Simulation summary

r2SCAN gives MnP-type PdGe(011) (remark: on (011), S next to Pd, H to Ge) a dissociation barrier of adsorbed H2S (r2SCAN) of 0.38 eV, a r²SCAN barrier height Eb for dissociative chemisorption of gaseous H2S of 0.10 eV and a DFT-r2SCAN transition-state energy for bond cleavage in H2S of 0.103 eV.